First-principles data

With r2SCAN, we obtain for monoclinic Ni$_3$Al$_2$AgCu$_9$ in No. 8 a conventional cell volume of 360.4 Å³, a number of atoms in the cell of 30 and a volume per atom of 12.01 Å³.
Calculations on rhombohedral InSbSe$_2$Te in No. 160 with PET-OMat-S+D3(BJ) (machine-learned potential) yield a cell volume (hexagonal axes, 15 atoms) of 411.7 Å³ and a volume per atom of 27.45 Å³.
With LDA, we obtain for tetragonal ScNi$_2$Si$_2$ in No. 139 a unit cell volume (Z = 2) of 132.5 Å³.
With r2SCAN, we obtain for orthorhombic Y$_2$C (yttrium hypocarbide) in No. 63 a unit cell volume of 283.1 Å³ and a number of formula units Z of 4.